KNb3O8 [Cmcm], N on O's site, site 4c at 0 0.28 0.25, in the growth that favours it most by r2SCAN with HSE06 band edges → formation energy with Fermi level at valence band top (charge +1) 2.00 eV, formation energy with Fermi level at valence band top (charge 0) 3.09 eV, formation energy with Fermi level at valence band top (charge -1) 4.64 eV
tetragonal ordered Hf0.25Zr0.75O2 [I-42m], Nb_Hf by r2SCAN with HSE06 band edges → zero phonon line (hole capture at charge 0) 4.08 eV, relaxation energy (hole capture at charge 0) 0.88 eV, mean phonon energy (hole capture at charge 0) 73 meV, lower bound on the Huang Rhys factor (hole capture at charge 0) 12.2, emission peak if radiative (hole capture at charge 0) 3.19 eV
Pd7Ni3 [C2/m] by LDA → magnetic moment 0.5 μB per atom
LaPd3 (110)/cubic CdSe (110) by r2SCAN+rVV10 with HSE06 band edges (remark: this method failed a lab check: a barrier's change between two metals on one substrate) → electron barrier 0.03 eV, hole barrier 1.36 eV
Pt2AuZn [R-3m] by r2SCAN → bulk modulus 195 GPa
tetragonal BaCoRhP2 [I-4m2] by r2SCAN → formation energy -0.9 eV per atom
LaCo6Si4 [P-6m2] by r2SCAN → log moment slope with log volume 5.02, hydrostatic bulk modulus 172 GPa
tetragonal TlCu4Te3 [P4/mmm], non-spin-polarized by r2SCAN → formation energy -0.1 eV per atom
CsIn4I5 [C2/m] by r2SCAN+rVV10 → nearest neighbours (In–I) 3.37 Å, nearest neighbours (Cs–I) 3.73 Å
ScRu3C [Pm-3m] by r2SCAN → mean phonon frequency (Sc) 211 cm-1, mean phonon frequency (Ru) 177 cm-1, mean phonon frequency (C) 606 cm-1
trigonal Pu2O3 (plutonium(III) oxide) [P-3m1] by r2SCAN+U → energy above hull 45 meV/atom, density 11.77 g/cm³; vs experiment: density 11.789 g/cm³ (β, hexagonal, X-ray density for Pu atomic weight 244)
orthorhombic Mg2GeO4 (magnesium orthogermanate) [Pnma], V_Ge by HSE06 (remark: further charges may be stable) → transition level above valence band (+2/+1) 1.31 eV, transition level below conduction band (+2/+1) 4.16 eV
hexagonal HfPdGa [P-62c] by r2SCAN → rms displacement along one axis at 298 K (Hf) 0.073 Å, rms displacement along one axis at 298 K (Pd) 0.081 Å, rms displacement along one axis at 298 K (Ga) 0.089 Å
phenakite-type lithium tetrafluoroberyllate by BLYP → formation energy -3.3 eV per atom; vs experiment: formation enthalpy -544.25 kcal/mol, or -3.3716 eV/atom (298 K)
rhombohedral BiNi2SnO6 [R3] by r2SCAN+U → bulk modulus 160 GPa
NaNpVCl6 [P-31c] by r2SCAN+U+rVV10 → energy above hull 58 meV/atom, density 3.77 g/cm³, formation energy with spin-orbit coupling -2.009 eV/atom
CaAl2P2 [R-3m] by PBEsol → lowest optical phonon at the zone centre (negative if imaginary) 119.7 cm⁻¹
trigonal LaCuZnP2 [P3m1] by GW (G0W0 from HSE06) → quasiparticle weight at valence top 0.76, quasiparticle weight at conduction bottom 0.78
monoclinic RbAsSe3 [P21] by r2SCAN+rVV10 → energy above hull 0.0 meV/atom, cohesive energy 2.99 eV/atom, density 4.24 g/cm³
trigonal CaAl2Si2 [P-3m1] by r2SCAN → shear modulus 46 GPa, Young's modulus 113 GPa
trigonal AgNiIrF6 [P-31c] by r2SCAN+U → field gradient Vzz (Ag) -2.81 ×10²¹ V/m², field gradient's asymmetry (Ag) 0.00, field gradient Vzz (Ni) 0.51 ×10²¹ V/m², field gradient's asymmetry (Ni) 0.00, quadrupole coupling size (Ni) 1.98 MHz, highest NQR line (Ni) 0.992 MHz
Pm-3m NdCd(100) on P63mc GaN(11-20) by r2SCAN+rVV10 → shortest distance across 2.27 Å, interface dipole -1.91 eV
orthorhombic IrGeP [Pmn21] by HSE06 → electronic permittivity 17.0, refractive index 4.12, birefringence 0.570, reflectance below the gap 0.372, electronic polarisability 9.60 Å³ per formula unit
InSn2Bi [I-42d] by r2SCAN+rVV10 → mean Bader basin volume (In) 31.9 Å³, mean Bader basin volume (Sn) 36.6 Å³, mean Bader basin volume (Bi) 42.2 Å³